Computed values

Ca1 Pd2 Ti1 in No. 123
functional: r²SCAN
net magnetic moment: 0.00 μB/atom

rock-salt NaF in No. 225, under 1.5 GPa
functional: HSE06@PBE
computed band gap: 8.68 eV
experiment: NaF (Fm-3m) at ambient pressure: band gap = 11.5 eV (approximate)

Ga1 K2 Na1 P2 in No. 72
functional: r²SCAN+rVV10
density: 2.59 g/cm³
cohesive energy: 2.79 eV/atom
experiment: density = 2.521 g/cm³ (orthorhombic, X-ray density)

γ-TiCu in P4/nmm
functional: r²SCAN
resistivity times mean free path, ρλ (in the basal plane): 9.758 10⁻¹⁶ Ω m²
resistivity times mean free path, ρλ (along c): 16.05 10⁻¹⁶ Ω m²

WMn in Pm-3m
functional: PBE
bulk modulus: 272 GPa

LaOF in Pnma
functional: r²SCAN
density: 6.50 g/cm³
energy above competing phases: 36 meV/atom
cohesive energy: 6.67 eV/atom
experiment: LaOF (phase not stated): density = 6.02 g/cm³

B20 PtAl in P213
functional: anisotropic Eliashberg theory in PBEsol
superconducting temperature by anisotropic Eliashberg theory: 0.0 K

Au1 K1 Na2 O2 in No. 58, neutral vacant potassium site (Va_K), calculated in a cell of 24 atoms
functional: r²SCAN
largest spin moment on one atom: 0.134 μB

Hf3 N4 U1 in No. 139
functional: r²SCAN
density: 14.03 g/cm³
energy above competing phases: 102 meV/atom
cohesive energy: 7.22 eV/atom
states at Fermi level: 0.49 per eV per atom

AlB2-type BaGa2 in P6/mmm
functional: PBE
net magnetic moment: 0.00 μB/atom

RbAuTe in Pmma
functional: DD-r²SCANH with spin-orbit coupling
computed band gap: 2.55 eV

C1 Sc3 Sn1 in No. 221
functional: r²SCAN
phonon-limited resistivity at 300 K along the best direction in r2SCAN: 25.51 μΩ cm
ratio of the highest to the lowest resistivity by direction in r2SCAN: 1
phonon-limited resistivity at 77 K by Ziman's formula in r2SCAN: 2.27 μΩ cm
rise of the phonon-limited resistivity with temperature at 300 K in r2SCAN: 0.411 % per K
Drude lifetime of the electrons at 300 K in r2SCAN: 21.2 fs
plasma energy in r2SCAN: 3.01 eV

BaAl2O(BO3)2 in R32
functional: r²SCAN
density: 3.02 g/cm³
energy above competing phases: 16 meV/atom
cohesive energy: 6.52 eV/atom

gray tin (Sn)
functional: LDA
density of states within about 0.4 eV of the Fermi level: 0.079 states/eV per atom

Pd1 Sb2 Zr6 in No. 189
functional: PBE
density: 7.50 g/cm³
energy above competing phases: -17 meV/atom
cohesive energy: 5.76 eV/atom
states at Fermi level: 0.75 per eV per atom

Ba1 Ge2 Ru2 in No. 70
functional: r²SCAN, with faces that a learned potential relaxed and DFT didn't
formation energy of a 5 nm particle, from slabs that a learned potential relaxed and DFT didn't: -0.292 eV per atom

NaIn3Bi in Cm
functional: r²SCAN+rVV10
density: 7.13 g/cm³
cohesive energy: 2.43 eV/atom
states at Fermi level: 0.401 per eV per atom

NbWNO7 in Imm2
functional: r²SCAN
density: 5.46 g/cm³
energy above competing phases: 156 meV/atom
cohesive energy: 5.73 eV/atom

C1 Mg1 N2 in No. 166
functional: r²SCAN, averaged at 300 K
mean hole mass: 1.593 mₑ

+0.6% strained GaP with Mg doping of 5 × 10¹⁶ cm⁻³
functional: effective-mass theory with HSE06 parameters and dopant level, in ionisation statistics
freeze-out temperature: 144 K

matlockite-type BaFCl in P4/nmm, at 1.5 GPa
functional: PBEsol
change in volume: -2.873 %

GeZrO4 in P21/m, +1% uniaxial strain along [010]
functional: HSE06@PBE
computed smallest direct gap: 5.816 eV

Pb2 Sb1 Te1 in No. 129
functional: r²SCAN
volume: 33.3 Å³/atom

TiVNiAl7 in I4/mmm
functional: r²SCAN
largest atomic moment: 0.07 μB
magnetisation: 0.01 T
size of the spin polarisation at Fermi level: 4 %
lead of parallel spins over the best other order: 0.0 meV per magnetic atom